[r2SCAN] SrCu2O3 in Cmmm, (101) surface, ending in SrCu2O3 over SrCu2O3: sphere-integrated magnetisation of the outermost copper atoms = 0.31 μ_B
[r2SCAN] Rh2CrTe4 (100) in #12, outermost layer a half layer of Cr, subsurface 2 Te: sphere-integrated magnetisation of the outermost chromium atoms = 3.91 μ_B
[r2SCAN] MnMoNb6 (101) in #139, outermost layer a half layer of Mn, subsurface Nb: sphere-integrated magnetisation of the outermost manganese atoms = 4.03 μ_B
[r2SCAN+U] farringtonite-type MgCo2P2O8 (001), outermost layer a half layer of Mg, subsurface O: sphere-integrated magnetisation of the outermost cobalt atoms = 2.48 μ_B
[r2SCAN+U] V2MnAg2SrO8 (10-2) in #15, outermost layer O, subsurface O, O and V: sphere-integrated magnetisation of the outermost manganese atoms = 3.97 μ_B
[r2SCAN+U] VTaO4 (11-1) in #14, outermost layer O, subsurface TaVO2: sphere-integrated magnetisation of the outermost vanadium atoms = 1.47 μ_B
[r2SCAN+U] Mn4OF6 (201) in #137, outermost layer 3 F, subsurface O, 3 F and 4 Mn: sphere-integrated magnetisation of the outermost manganese atoms = 4.14 μ_B
[r2SCAN] B31 manganese monophosphide (001), outermost layer P, subsurface Mn: sphere-integrated magnetisation of the outermost manganese atoms = 3.14 μ_B
[r2SCAN] NiLaO3 (10-11) in #167, outermost layer a half layer of LaO, subsurface O: sphere-integrated magnetisation of the outermost nickel atoms = 0.79 μ_B
[r2SCAN] Fe2MnGe in P4/mmm, (111) surface, ending in Fe2MnGe over Fe2MnGe: sphere-integrated magnetisation of the outermost manganese atoms = 3.53 μ_B, sphere-integrated magnetisation of the outermost iron atoms = 2.76 μ_B
[r2SCAN] MnBaPF (102) in #129, outermost layer MnF, subsurface Ba: sphere-integrated magnetisation of the outermost manganese atoms = 3.95 μ_B
[r2SCAN] L21 AlMnAu2 (110), outermost layer AlMnAu2, subsurface AlMnAu2: sphere-integrated magnetisation of the outermost manganese atoms = 4.34 μ_B
[r2SCAN+U] 6H-MoCr2Ba3O9 (11-20), outermost layer 2 O, subsurface O: sphere-integrated magnetisation of the outermost chromium atoms = 2.22 μ_B
[r2SCAN] Nb3VS6 in P6322, (10-10) surface, ending in half a plane of Nb2S4 over Nb2VS4: sphere-integrated magnetisation of the outermost vanadium atoms = 1.92 μ_B
[r2SCAN] Nb3MnS6 (0001) in #182, outermost layer a half layer of Mn, subsurface 3 S: sphere-integrated magnetisation of the outermost manganese atoms = 3.99 μ_B
[r2SCAN] CuCaP2O7 (001) in #14, outermost layer O, subsurface Ca: sphere-integrated magnetisation of the outermost copper atoms = 0.70 μ_B
[r2SCAN] Ni7Co2 (0001) in #162, outermost layer 3 Ni, subsurface Co2Ni: sphere-integrated magnetisation of the outermost nickel atoms = 0.85 μ_B, sphere-integrated magnetisation of the outermost cobalt atoms = 2.00 μ_B
[r2SCAN] Fe2Zr3Si3 (021) in #63, outermost layer Zr, subsurface Si: sphere-integrated magnetisation of the outermost iron atoms = 2.53 μ_B
[r2SCAN+U] trirutile-type nickel tantalate (100), outermost layer 3 O, subsurface NiTa2: sphere-integrated magnetisation of the outermost nickel atoms = 1.69 μ_B
[r2SCAN] Rb3MnH5 in I4/mcm, (100) surface, ending in Rb over 2 H: sphere-integrated magnetisation of the outermost manganese atoms = 3.43 μ_B
[r2SCAN+U] MnCaF5 (11-2) in #15, outermost layer F, subsurface F and F: sphere-integrated magnetisation of the outermost manganese atoms = 3.24 μ_B
[r2SCAN] WTi3 (111) in #225, outermost layer a half layer of Ti, subsurface Ti and W: sphere-integrated magnetisation of the outermost titanium atoms = 0.89 μ_B, sphere-integrated magnetisation of the outermost tungsten atoms = 0.39 μ_B
[r2SCAN+U] orthorhombic perovskite VScO3 (001), outermost layer 2 O, subsurface O: sphere-integrated magnetisation of the outermost vanadium atoms = 1.41 μ_B